orthorhombic Ge1 O8 Ti1 Zr2 (#65); r²SCAN (remark: without LO-TO splitting); highest phonon wavenumber at q = 0 (without LO–TO splitting): 800 cm-1
L12 ScAl3 (Pm-3m); PET-OMAD-S (machine-learned potential) (remark: without LO-TO splitting); highest phonon wavenumber at q = 0 (without LO–TO splitting): 326 cm-1
tetragonal Cl4 Hg1 Li2 (#121); r2SCAN+rVV10 (remark: without LO-TO splitting); highest phonon wavenumber at q = 0 (without LO–TO splitting): 369 cm-1
Ru2CuAl (Pmm2); r²SCAN (remark: without LO-TO splitting); highest phonon wavenumber at q = 0 (without LO–TO splitting): 350 cm-1
white tin (Sn), under 2 GPa pressure; GGA-PBEsol (remark: without LO-TO splitting); highest phonon wavenumber at q = 0 (without LO–TO splitting): 143 cm-1; vs experiment: Sn (β-Sn, I41/amd): highest zone-centre phonon = 126.6 cm⁻¹ (Γ5 mode, zero-pressure value of fit to pressure data, Raman spectroscopy)
cubic SrF2 (Fm-3m), at 12 GPa; LDA (remark: without LO-TO splitting); highest phonon wavenumber at q = 0 (without LO–TO splitting): 357 cm-1; vs experiment: SrF2 (fluorite, Fm-3m) at ambient pressure: highest zone-centre phonon = 383 cm⁻¹ (300 K)
RbNaZnTe2 (Cmc21); r2SCAN+rVV10 (remark: without LO-TO splitting); highest phonon wavenumber at q = 0 (without LO–TO splitting): 233 cm-1
monoclinic Cl1 Lu1 O3 Ti1 (#12); r²SCAN (remark: without LO-TO splitting); highest phonon wavenumber at q = 0 (without LO–TO splitting): 765 cm-1